Crystal  Functional  Result
interface of YScₓLu₁₋ₓO₃ (x = 0.5) with SrSnO₃, (001) orientation, at the in-plane lattice constant of YSc₀.₅Lu₀.₅O₃  a dielectric-dependent hybrid with spin–orbit coupling  valence-band edge of YSc₀.₅Lu₀.₅O₃ above that of SrSnO₃ 1.009 eV; calculated bandgap of YSc₀.₅Lu₀.₅O₃ 6.707 eV; calculated bandgap of SrSnO₃ 4.462 eV
interface of AlAs₁₋ₓSbₓ (x = 0.6875) with AlP₁₋ₓSbₓ (x = 0.5), (001) orientation, at the in-plane lattice constant of AlP₀.₅Sb₀.₅  HSE06 with spin–orbit coupling  valence-band edge of AlAs₀.₃₁₂₅Sb₀.₆₈₇₅ above that of AlP₀.₅Sb₀.₅ 0.436 eV; calculated bandgap of AlAs₀.₃₁₂₅Sb₀.₆₈₇₅ 1.209 eV; calculated bandgap of AlP₀.₅Sb₀.₅ 1.460 eV
interface of YₓBi₁₋ₓScO₃ (x = 0.5) with Ba₀.₅Ca₀.₅Zr₀.₂₅Hf₀.₇₅O₃, (001) orientation, at the in-plane lattice constant of SrZr₀.₇₅Sn₀.₂₅O₃  a dielectric-dependent hybrid with spin–orbit coupling  valence-band edge of Y₀.₅Bi₀.₅ScO₃ above that of Ba₀.₅Ca₀.₅Zr₀.₂₅Hf₀.₇₅O₃ 1.24 eV; calculated bandgap of Y₀.₅Bi₀.₅ScO₃ 4.11 eV; calculated bandgap of Ba₀.₅Ca₀.₅Zr₀.₂₅Hf₀.₇₅O₃ 5.91 eV
interface of LaAlₓLu₁₋ₓO₃ (x = 0.75) with NaNbₓSb₁₋ₓO₃ (x = 0.75), (001) orientation, at the in-plane lattice constant of SrTiO₃  a dielectric-dependent hybrid with spin–orbit coupling  valence-band edge of LaAl₀.₇₅Lu₀.₂₅O₃ above that of NaNb₀.₇₅Sb₀.₂₅O₃ 0.295 eV; calculated bandgap of LaAl₀.₇₅Lu₀.₂₅O₃ 6.04 eV; calculated bandgap of NaNb₀.₇₅Sb₀.₂₅O₃ 3.75 eV